Simulation summary

We ran r2SCAN+U on MnTaO₅ (manganese tantalum oxide) in Pnma and found that its V/N is 15.9 Å³ per atom.
We ran r2SCAN on Ga3P2As in I-4m2 and found that its V/N is 21.0 Å³ per atom.
When intermetallic LaFe₂Pb in P6₃/mmc is calculated with MACE-MPA-0 (machine-learned potential), the V/N is 22.7 Å³ per atom.
When BiCu₂O₃ (bismuth copper oxide) in P2₁/c is calculated with r2SCAN, the V/N is 13.6 Å³ per atom.